Simulation summary

Crystal & Symmetry & Functional & Result \\
\hline
Mg$_2$PtO$_4$ & Imma, orthorhombic & r2SCAN+rVV10 & unit cell volume (28 atoms) 307.2 Å³ \\
LaPdCu & P-6m2, hexagonal & r2SCAN meta-GGA & unit cell volume 64.83 Å³; number of atoms in the cell 3 \\
BaZn$_2$Al$_5$ & Immm, orthorhombic & r2SCAN meta-GGA & unit cell volume 319.2 Å³; number of atoms in the cell 16 \\
Zn$_4$Se$_3$Cl$_2$ & Pmn2$_1$, orthorhombic & r2SCAN+rVV10 & unit cell volume 418.7 Å³; number of atoms in the cell 18; volume per atom 23.26 Å³ \\
LaZnSb$_2$ & P4/nmm, tetragonal & r2SCAN meta-GGA & unit cell volume 213.2 Å³; number of formula units Z 2 \\
HfGe & Fm-3m, cubic & DFT-LDA & unit cell volume 151.2 Å³; number of atoms in the cell 8 \\
CdHgSeTe & P3m1 & DFT (PBE) & unit cell volume 135.3 Å³; number of formula units Z 1; volume per atom 33.83 Å³ \\
MoSb$_4$ & P4/mcc, tetragonal & r2SCAN+rVV10 & unit cell volume (Z = 2) 257.5 Å³ \\
NbMoVCrC$_2$ & P4mm, tetragonal & vdW-DF3-opt1 & unit cell volume (6 atoms) 68.17 Å³; volume per atom 11.36 Å³ \\
YScTa$_2$N$_4$O$_2$ & Cm, monoclinic & MACE-MPA-0 (machine-learned potential) & unit cell volume (20 atoms) 246.4 Å³ \\
IrPt$_3$ & Cmmm, orthorhombic & PET-OMat-S (machine-learned potential) & unit cell volume (8 atoms) 122.5 Å³; volume per atom 15.32 Å³ \\
ScInO$_3$ & C2/m, monoclinic & CHGNet 0.3.0+D3(BJ) (machine-learned potential) & unit cell volume (Z = 4) 255.3 Å³ \\
Ta$_2$CrSi$_2$C$_5$ & P3m1, trigonal & PET-OMat-S (machine-learned potential) & unit cell volume 244.0 Å³; number of formula units Z 2 \\
BaMnAs & P4/nmm & DFT (PBEsol) & unit cell volume (Z = 2) 155.4 Å³ \\
tetragonal ClK₂ORb & P4/mbm, tetragonal & optB88-vdW & unit cell volume 275.6 Å³; number of formula units Z 2; volume per atom 27.56 Å³ \\
hexagonal KNaO₃Te & P6₃, hexagonal & DFT (PBE) & unit cell volume 219.8 Å³; number of atoms in the cell 12; volume per atom 18.32 Å³ \\
Li$_2$ReI$_6$ & P-62m, hexagonal & r2SCAN+rVV10 & unit cell volume 571.0 Å³; number of formula units Z 2 \\
KBiO$_3$ & Cmcm, orthorhombic & HSE06 hybrid DFT & unit cell volume (40 atoms) 702.0 Å³; volume per atom 17.55 Å³ \\
Cd$_2$BO$_3$F & R-3c, rhombohedral & PET-OMat-S (machine-learned potential) & unit cell volume (hexagonal axes, Z = 6) 897.9 Å³ \\
Lu2CoIn & Fm-3m & r2SCAN meta-GGA & unit cell volume (16 atoms) 347.5 Å³; volume per atom 21.72 Å³ \\
CaAu$_2$Ge$_2$ & I4/mmm, tetragonal & HSE06 hybrid DFT & unit cell volume (10 atoms) 205.3 Å³ \\
MgZn$_2$N$_2$ & P-3m1, trigonal & r2SCAN meta-GGA & unit cell volume 54.35 Å³; number of atoms in the cell 5 \\
CdSb & Pbca, orthorhombic & DFT (PBE) & unit cell volume (Z = 8) 484.6 Å³ \\
Cr2NiZn & P4/mmm & DFT (PBEsol) & unit cell volume 46.70 Å³; number of atoms in the cell 4 \\